Simulation summary

We ran r²SCAN on Sc₆PtSe₅ in C2/m and found that its σ_abs/V for a small spherical nanoparticle in water at λ = 400–700 nm is 22 μm²/μm³ and its σ_abs/V for a small spherical nanoparticle in water at λ = 700–1350 nm is 8.6 μm²/μm³.
We ran r²SCAN on hexagonal InNi₂ in P6₃/mmc and found that its σ_abs/V for a small spherical nanoparticle in water at λ = 400–700 nm is 23 μm²/μm³ and its σ_abs/V for a small spherical nanoparticle in water at λ = 700–1350 nm is 6.3 μm²/μm³.
When GaInZn₂Sc₄ in R-3m is calculated with r²SCAN, the σ_abs/V for a small spherical nanoparticle in water at λ = 400–700 nm is 15 μm²/μm³ and the σ_abs/V for a small spherical nanoparticle in water at λ = 700–1350 nm is 3.8 μm²/μm³.
When OsNiNpU in F-43m is calculated with r²SCAN, the σ_abs/V for a small spherical nanoparticle in water at λ = 400–700 nm is 7.1 μm²/μm³ and the σ_abs/V for a small spherical nanoparticle in water at λ = 700–1350 nm is 1.9 μm²/μm³.
When Pd₂Si in Pnma is calculated with r²SCAN, the σ_abs/V for a small spherical nanoparticle in water at λ = 400–700 nm is 15 μm²/μm³ and the σ_abs/V for a small spherical nanoparticle in water at λ = 700–1350 nm is 5.4 μm²/μm³.
When SnPd₆Ba₂Sb in C2/m is calculated with r²SCAN, the σ_abs/V for a small spherical nanoparticle in water at λ = 400–700 nm is 20 μm²/μm³ and the σ_abs/V for a small spherical nanoparticle in water at λ = 700–1350 nm is 6.8 μm²/μm³.
We ran r²SCAN on PdMgCa₂Sr in P4/mmm and found that its σ_abs/V for a small spherical nanoparticle in water at λ = 400–700 nm is 50 μm²/μm³ and its σ_abs/V for a small spherical nanoparticle in water at λ = 700–1350 nm is 7.1 μm²/μm³.
When InAu₂Tm₂ in P4/mbm is calculated with r²SCAN, the σ_abs/V for a small spherical nanoparticle in water at λ = 400–700 nm is 21 μm²/μm³ and the σ_abs/V for a small spherical nanoparticle in water at λ = 700–1350 nm is 4.2 μm²/μm³.
We ran r²SCAN on PdRh₈La₃ in R-3m and found that its σ_abs/V for a small spherical nanoparticle in water at λ = 400–700 nm is 13 μm²/μm³ and its σ_abs/V for a small spherical nanoparticle in water at λ = 700–1350 nm is 3.3 μm²/μm³.
When Mn₂VTa in P4/mmm is calculated with r²SCAN, the σ_abs/V for a small spherical nanoparticle in water at λ = 400–700 nm is 6.9 μm²/μm³ and the σ_abs/V for a small spherical nanoparticle in water at λ = 700–1350 nm is 2.0 μm²/μm³.
When CaAg6Sn6 in Immm is calculated with r²SCAN, the σ_abs/V for a small spherical nanoparticle in water at λ = 400–700 nm is 12 μm²/μm³ and the σ_abs/V for a small spherical nanoparticle in water at λ = 700–1350 nm is 3.3 μm²/μm³.
We ran r²SCAN on Pt₃Mg₃Y₂La in Amm2 and found that its σ_abs/V for a small spherical nanoparticle in water at λ = 400–700 nm is 23 μm²/μm³ and its σ_abs/V for a small spherical nanoparticle in water at λ = 700–1350 nm is 6.5 μm²/μm³.